Simulation summary

La<sub>2</sub>W<sub>3</sub>O<sub>12</sub> in #113 by hybrid DFT (HSE06) => volume of the unit cell (Z = 2) 654.5 Å³
MnSe<sub>2</sub> in #205 by DFT (PBEsol) (remark: not the ground state) => volume of the unit cell (12 atoms) 194.6 Å³
LaTaNi2Si2 in P-6m2 by DFT (r2SCAN) => volume of the unit cell 101.0 Å³, number of formula units Z 1, volume per atom 16.84 Å³
ordered Sn<sub>0.5</sub>Ge<sub>0.5</sub>Se<sub>0.5</sub>Te<sub>0.5</sub> in #99 by SevenNet-l3i5 (machine-learned potential) => volume of the unit cell (4 atoms) 116.2 Å³, volume per atom 29.04 Å³
PdNi<sub>3</sub> in #194 by EAM (force field) => volume of the unit cell 96.77 Å³, number of atoms in the cell 8
Y<sub>2</sub>Cd<sub>14</sub>Ga<sub>3</sub> in #166 by DFT (PBEsol) => volume of the unit cell (hexagonal axes) 1195 Å³, number of atoms in the cell 57
LiIn<sub>2</sub>SbTe<sub>2</sub> in #119 by DFT (r2SCAN) => volume of the unit cell (12 atoms) 406.9 Å³, volume per atom 33.91 Å³
Ta<sub>3</sub>Fe in #223 by hybrid DFT (HSE06) => volume of the unit cell 127.8 Å³, number of formula units Z 2
Ta<sub>2</sub>Fe<sub>3</sub>AlSb in #160 by DFT (r2SCAN) => volume of the unit cell (hexagonal axes, 21 atoms) 307.4 Å³
Zn<sub>5</sub>In<sub>3</sub> in #156 by PET-OMat-S (machine-learned potential) (remark: doubtful: it relaxed to a cell whose proportions differ from the given one's by over 8%) => volume of the unit cell (Z = 1) 162.4 Å³
Al<sub>2</sub>GaP<sub>2</sub>As in #156 by PET-OMAD-S (machine-learned potential) => volume of the unit cell (6 atoms) 126.9 Å³, volume per atom 21.15 Å³
FrYO<sub>2</sub> in #194 by HSE03+SOC => volume of the unit cell 152.7 Å³, number of formula units Z 2
AgIn<sub>2</sub> in #225 by hybrid DFT (HSE06) => volume of the unit cell (12 atoms) 294.0 Å³, volume per atom 24.50 Å³
In<sub>3</sub>ScO<sub>6</sub> in #146 by SevenNet-0 (machine-learned potential) => volume of the unit cell (hexagonal axes) 389.2 Å³, number of formula units Z 3
MgPbZn<sub>2</sub>Te<sub>4</sub> in #115 by PBE+D3 => volume of the unit cell 270.2 Å³, number of atoms in the cell 8
ZrCu<sub>5</sub> in #216 by DFT (PBEsol) => volume of the unit cell (Z = 4) 313.0 Å³, volume per atom 13.04 Å³
wurtz-stannite Li<sub>2</sub>CdGeS<sub>4</sub> by BLYP => volume of the unit cell (Z = 2) 366.2 Å³
Ca<sub>2</sub>RhPdZn in #8 by DFT (r2SCAN) => volume of the unit cell (10 atoms) 205.9 Å³
Cu2HfP2 in P-3m1 by DFT (r2SCAN) => volume of the unit cell 75.98 Å³, number of atoms in the cell 5
Pb<sub>5</sub>SnTe<sub>6</sub> in #12 by r2SCAN+rVV10 => volume of the unit cell (Z = 2) 810.5 Å³
ordered Zr<sub>0.5</sub>Ti<sub>0.5</sub>O<sub>2</sub> in #119 by CHGNet 0.3.0 (machine-learned potential) => volume of the unit cell (12 atoms) 159.4 Å³
Ba<sub>4</sub>Ac<sub>2</sub>GeTe<sub>5</sub> in #164 by r2SCAN+rVV10 => volume of the unit cell (12 atoms) 487.2 Å³, volume per atom 40.60 Å³
B33 ZrNi by PW91 => volume of the unit cell (8 atoms) 133.8 Å³
BaCaNi in #11 by DFT (LDA) => volume of the unit cell 186.2 Å³, number of atoms in the cell 6
alpha-V<sub>4</sub>As<sub>3</sub> by DFT (r2SCAN) => volume of the unit cell 859.6 Å³, number of atoms in the cell 56
NiBr2 in R-3m by MACE-MPA-0+D3(BJ) (machine-learned potential) => volume of the unit cell (hexagonal axes, Z = 3) 207.4 Å³
GaIn3As4 in P2/m by DFT (r2SCAN) => volume of the unit cell 178.2 Å³, number of formula units Z 1, volume per atom 22.28 Å³
Y2Ti4Si3N3 in C2/c by DFT (r2SCAN) => volume of the unit cell (Z = 4) 665.3 Å³, volume per atom 13.86 Å³
BaPd<sub>4</sub>B in #62 by MS2 => volume of the unit cell 408.7 Å³, number of atoms in the cell 24
ordered In<sub>0.5</sub>Ga<sub>0.5</sub>Se<sub>0.5</sub>Te<sub>0.5</sub> in #8 by PET-OMAD-S+D3(BJ) (machine-learned potential) (remark: doubtful: it relaxed to a cell whose proportions differ from the given one's by over 8%) => volume of the unit cell 196.1 Å³, number of atoms in the cell 8
MgZrNi4 in F-43m by DFT (LDA) => volume of the unit cell (24 atoms) 301.8 Å³
cubic ZnS by PET-OMAD-S (machine-learned potential) => volume of the unit cell 153.8 Å³, number of atoms in the cell 8